Simulation summary

We ran HSE06 + spin-orbit coupling on holes in CuC4ONH7Cl (C2/m) (remark: The holes are so heavy that they may hop rather than move in bands, which the calculation assumes) and found that its S (600 K, doping 1e+18 cm⁻³) is 775 uV/K, its S (600 K, doping 1e+19 cm⁻³) is 576 uV/K, its S (600 K, doping 1e+20 cm⁻³) is 377 uV/K and its S (600 K, doping 1e+21 cm⁻³) is 170 uV/K.

We ran r2SCAN + spin-orbit coupling on positive charge carriers (holes) in YAl2N3 (Cmc2_1, no. 36) and found that its S (600 K, doping 1e+18 cm⁻³) is 678 uV/K, its S (600 K, doping 1e+19 cm⁻³) is 480 uV/K, its S (600 K, doping 1e+20 cm⁻³) is 291 uV/K and its S (600 K, doping 1e+21 cm⁻³) is 142 uV/K.

We ran HSE06 + spin-orbit coupling on free carriers (electrons) in monoclinic barium bismuth oxide (C2/m, no. 12) and found that its S (600 K, doping 1e+18 cm⁻³) is -436 uV/K, its S (600 K, doping 1e+19 cm⁻³) is -280 uV/K and its S (600 K, doping 1e+20 cm⁻³) is -130 uV/K.

When positive charge carriers (holes) in KScO2 (R-3m, no. 166) is calculated with r2SCAN + spin-orbit coupling, the S (600 K, doping 1e+18 cm⁻³) is 799 uV/K, the S (600 K, doping 1e+19 cm⁻³) is 601 uV/K, the S (600 K, doping 1e+20 cm⁻³) is 404 uV/K and the S (600 K, doping 1e+21 cm⁻³) is 221 uV/K.

We ran HSE06 + spin-orbit coupling on free carriers (electrons) in GeSi7 (P-43m, no. 215) and found that its S (600 K, doping 1e+18 cm⁻³) is -528 uV/K, its S (600 K, doping 1e+19 cm⁻³) is -337 uV/K, its S (600 K, doping 1e+20 cm⁻³) is -181 uV/K and its S (600 K, doping 1e+21 cm⁻³) is -85 uV/K.

We ran r2SCAN + spin-orbit coupling on free carriers (electrons) in yttrium molybdate (Pba2, no. 32) and found that its S (600 K, doping 1e+18 cm⁻³) is -673 uV/K, its S (600 K, doping 1e+19 cm⁻³) is -474 uV/K, its S (600 K, doping 1e+20 cm⁻³) is -277 uV/K and its S (600 K, doping 1e+21 cm⁻³) is -90 uV/K.

We ran r2SCAN + spin-orbit coupling on free carriers (electrons) in argentous fluoride (P6_3/mmc, no. 194) (remark: The undoped crystal's own electrons and holes change the coefficient by 10 μV/K or more up to 10¹⁹ per cm³ at 300 K, up to 10¹⁹ at 600 K and up to 10²⁰ at 900 K, and the second set's often at heavier doping and lower temperature too. Those values hang on the gap, and on giving electrons and holes the same relaxation time. r2SCAN usually makes a gap too narrow. HSE06 gives these bands a gap of 1.43 eV) and found that its S (600 K, doping 1e+18 cm⁻³) is -102 uV/K, its S (600 K, doping 1e+19 cm⁻³) is -112 uV/K and its S (600 K, doping 1e+20 cm⁻³) is -103 uV/K.

When holes in Zr3Al4C6 (R-3m) is calculated with HSE06 + spin-orbit coupling, the S (600 K, doping 1e+18 cm⁻³) is -1 uV/K, the S (600 K, doping 1e+19 cm⁻³) is -1 uV/K, the S (600 K, doping 1e+20 cm⁻³) is -1 uV/K and the S (600 K, doping 1e+21 cm⁻³) is 2 uV/K.